formula, symmetry, system, functional, polycrystalline longitudinal sound velocity [km/s], aggregate shear-wave velocity VS [km/s], Debye temperature derived from elastic moduli [K], experiment
orthorhombic ZrAlB4, Pmmm, 1 + 1 superlattice, DFT-PBEsol, 9.355, 5.511, 865.4, -
TiMnRhPb, F-43m, -, PET-OMat-S (machine-learned potential), 4.797, 2.394, 319.4, -
orthorhombic MnPd5, Cmmm, -, DFT-PBEsol, 4.947, 2.429, 333.9, -
cubic ZrAgSn, F-43m, -, PET-OMat-S (machine-learned potential), 4.192, 2.038, 239.5, -
monoclinic TaReMoP3, Cm, -, DFT-PBEsol, 6.263, 3.546, 482.6, -
rock-salt hafnium monocarbide, -, -, PET-OMAD-S (machine-learned potential), 5.841, 3.520, 502.7, "Debye temperature 552 K (NaCl type, from elastic constants)"
cubic V6RhNi, Pm-3, -, PET-OMat-S (machine-learned potential), 6.550, 3.502, 492.8, -
cubic AgInSn, F-43m, on the lattice of CuInSn, PET-OMat-S (machine-learned potential), 3.989, 1.262, 152.7, -
cubic Ag3VSe4, P-43m, -, PET-MAD-S 1.6+D3(BJ) (machine-learned potential), 2.658, 1.448, 156.9, -
Ni6BSn2, Fm-3m, -, PET-OMat-S (machine-learned potential), 5.045, 2.272, 331.0, -
monoclinic BaSrMgP2, Cm, -, DFT-PBEsol, 4.628, 2.678, 291.9, -